Crystal, Symmetry, Theory, Result
Na₂SnO₃, C2/m, r2SCAN+rVV10, conventional cell volume 284.4 Å³; number of formula units Z 4; volume per atom 11.85 Å³
Ta, Im-3m, PBEsol, conventional cell volume (2 atoms) 35.33 Å³